Calculated properties

| Compound | Space group | Functional | Result |
|---|---|---|---|
| MnAs2Te4 | C2/m | r2SCAN+rVV10 | cell volume V (Z = 4) 794.1 Å³ |
| BiZrO4 | P-1 | r2SCAN | cell volume V 318.5 Å³; number of atoms in the cell 24; volume per atom 13.27 Å³ |